Computed values

Na2Ni(SeO4)2·2H2O (space group P-1), at 300 K / r²SCAN+U / frequency below which heat is carried in 100 nm grains (50%): 62 cm-1 / frequency below which heat is carried in 100 nm grains (90%): 166 cm-1